{"formula": "Sc3Co7Ni2", "sg": "R-3m", "xc": "r2SCAN", "E_hull [meV atom⁻¹]": 38, "cohesion energy [eV atom⁻¹]": 4.77, "density of states at the Fermi energy [per eV per atom]": 0.91, "unrenormalised electronic heat capacity coefficient [mJ/(mol K²)]": 25.7, "mass density [g/cm^3]": 6.99}
{"formula": "AlPt₅Mg₄", "sg": "P4/mmm", "xc": "r2SCAN", "E_hull [meV atom⁻¹]": 8, "cohesion energy [eV atom⁻¹]": 4.84, "density of states at the Fermi energy [per eV per atom]": 0.26, "unrenormalised electronic heat capacity coefficient [mJ/(mol K²)]": 6.1, "mass density [g/cm^3]": 11.96, "formation energy with SOC [eV atom⁻¹]": -0.921}
{"formula": "In₅Pd₄Rh", "sg": "P4/mmm", "xc": "r2SCAN", "E_hull [meV atom⁻¹]": 13, "cohesion energy [eV atom⁻¹]": 3.93, "density of states at the Fermi energy [per eV per atom]": 0.39, "unrenormalised electronic heat capacity coefficient [mJ/(mol K²)]": 9.1, "mass density [g/cm^3]": 10.63}
{"formula": "Pt₂Ba₃", "sg": "P3̄m1", "xc": "r2SCAN", "E_hull [meV atom⁻¹]": 42, "cohesion energy [eV atom⁻¹]": 4.24, "density of states at the Fermi energy [per eV per atom]": 0.60, "unrenormalised electronic heat capacity coefficient [mJ/(mol K²)]": 7.05, "mass density [g/cm^3]": 7.91, "formation energy with SOC [eV atom⁻¹]": -0.695}
{"formula": "Al₂Rh₄MnCr", "sg": "P4/mmm", "xc": "r2SCAN", "E_hull [meV atom⁻¹]": 9, "cohesion energy [eV atom⁻¹]": 5.21, "density of states at the Fermi energy [per eV per atom]": 0.34, "unrenormalised electronic heat capacity coefficient [mJ/(mol K²)]": 6.48, "mass density [g/cm^3]": 8.77}
{"formula": "Rh₆RuNi₅", "sg": "Cmmm", "xc": "r2SCAN", "E_hull [meV atom⁻¹]": 50, "cohesion energy [eV atom⁻¹]": 5.14, "density of states at the Fermi energy [per eV per atom]": 1.01, "unrenormalised electronic heat capacity coefficient [mJ/(mol K²)]": 28.7, "mass density [g/cm^3]": 11.11}
{"formula": "Al₅Mn₃", "sg": "I4/mmm", "xc": "r2SCAN", "E_hull [meV atom⁻¹]": 0.0, "cohesion energy [eV atom⁻¹]": 3.74, "density of states at the Fermi energy [per eV per atom]": 0.29, "unrenormalised electronic heat capacity coefficient [mJ/(mol K²)]": 5.36, "mass density [g/cm^3]": 4.42}
{"formula": "In₄Co₂Zr₄Mg", "sg": "P2/m", "xc": "r2SCAN", "E_hull [meV atom⁻¹]": 39, "cohesion energy [eV atom⁻¹]": 4.30, "density of states at the Fermi energy [per eV per atom]": 0.52, "unrenormalised electronic heat capacity coefficient [mJ/(mol K²)]": 13.5, "mass density [g/cm^3]": 7.17}
{"formula": "Zr2NiPdCu2Al2", "sg": "P-4m2", "xc": "r2SCAN", "E_hull [meV atom⁻¹]": 20, "cohesion energy [eV atom⁻¹]": 4.96, "density of states at the Fermi energy [per eV per atom]": 0.37, "unrenormalised electronic heat capacity coefficient [mJ/(mol K²)]": 7.04, "mass density [g/cm^3]": 7.25}
{"formula": "InPtMg₂Sr", "sg": "I4mm", "xc": "r2SCAN", "E_hull [meV atom⁻¹]": 81, "cohesion energy [eV atom⁻¹]": 3.25, "density of states at the Fermi energy [per eV per atom]": 0.52, "unrenormalised electronic heat capacity coefficient [mJ/(mol K²)]": 6.20, "mass density [g/cm^3]": 5.99, "formation energy with SOC [eV atom⁻¹]": -0.577}
{"formula": "LiCaAlSi2", "sg": "I-4m2", "xc": "r2SCAN", "E_hull [meV atom⁻¹]": 0.0, "cohesion energy [eV atom⁻¹]": 3.72, "density of states at the Fermi energy [per eV per atom]": 0.23, "unrenormalised electronic heat capacity coefficient [mJ/(mol K²)]": 2.70, "mass density [g/cm^3]": 2.33}
{"formula": "InAgCs₂At₆", "sg": "Fm3̄m", "xc": "r²SCAN+rVV10", "E_hull [meV atom⁻¹]": 30, "density of states at the Fermi energy [per eV per atom]": 0.16, "unrenormalised electronic heat capacity coefficient [mJ/(mol K²)]": 3.8, "mass density [g/cm^3]": 6.55, "formation energy with SOC [eV atom⁻¹]": -0.770}
{"formula": "ZnMg₃Ca₆", "sg": "P2₁/m", "xc": "r2SCAN", "E_hull [meV atom⁻¹]": 40, "cohesion energy [eV atom⁻¹]": 1.98, "density of states at the Fermi energy [per eV per atom]": 0.78, "unrenormalised electronic heat capacity coefficient [mJ/(mol K²)]": 18.4, "mass density [g/cm^3]": 1.96}
{"formula": "PbAg₂Cs₃Cl₉", "sg": "P3̄m1", "xc": "r²SCAN+rVV10", "E_hull [meV atom⁻¹]": 13, "cohesion energy [eV atom⁻¹]": 3.11, "density of states at the Fermi energy [per eV per atom]": 0.31, "unrenormalised electronic heat capacity coefficient [mJ/(mol K²)]": 10.8, "mass density [g/cm^3]": 4.38, "formation energy with SOC [eV atom⁻¹]": -1.524}
{"formula": "Cu3Ag7", "sg": "Cm", "xc": "r2SCAN", "E_hull [meV atom⁻¹]": 63, "cohesion energy [eV atom⁻¹]": 3.11, "density of states at the Fermi energy [per eV per atom]": 0.26, "unrenormalised electronic heat capacity coefficient [mJ/(mol K²)]": 6.2, "mass density [g/cm^3]": 10.09}
{"formula": "Fe₂WV₃", "sg": "P4/mmm", "xc": "r2SCAN", "E_hull [meV atom⁻¹]": 62, "cohesion energy [eV atom⁻¹]": 5.26, "density of states at the Fermi energy [per eV per atom]": 0.71, "unrenormalised electronic heat capacity coefficient [mJ/(mol K²)]": 10.08, "mass density [g/cm^3]": 9.30, "formation energy with SOC [eV atom⁻¹]": -0.038}